Simulation summary

According to r²SCAN, MgCuAuGa (space group F-43m) has an unscreened intraband plasma energy of 7.87 eV, a first (lowest) plasmon energy of 13.73 eV, a plasmonic FOM (−Re ε/Im ε) at 633 nm of 0.00, a solar-weighted absorptance of an optically thick sample of 29 %, a daylight transmission at 10 nm thickness of 14 % and an average imaginary part of the interband relative permittivity (800–2500 nm) of 14. At the r²SCAN level, Fe$_{2}$LaSi$_{2}$ (space group I4/mmm, #139) shows an unscreened intraband plasma energy of 2.79 eV, a first (lowest) plasmon energy of 15.27 eV, a solar-weighted absorptance of an optically thick sample of 50 %, a daylight transmission at 10 nm thickness of 28 % and an average imaginary part of the interband relative permittivity (800–2500 nm) of 28. At the r²SCAN level, Pd$_{4}$Ge (space group Cmmm, #65) shows an unscreened intraband plasma energy of 5.28 eV, an unscreened plasma energy (minimum over polarisation directions) of 4.66 eV, a plasmonic FOM (−Re ε/Im ε) at 633 nm of 0.20, a solar-weighted absorptance of an optically thick sample of 39 %, a daylight transmission at 10 nm thickness of 27 % and a width of the hyperbolic frequency range of 0.00 eV. At the r²SCAN level, HgRhLa (space group Cmcm, #63) shows an unscreened intraband plasma energy of 3.51 eV, an unscreened plasma energy (minimum over polarisation directions) of 3.14 eV, a first (lowest) plasmon energy of 11.16 eV, a plasmonic FOM (−Re ε/Im ε) at 633 nm of 0.07, a solar-weighted absorptance of an optically thick sample of 42 % and a daylight transmission at 10 nm thickness of 26 %.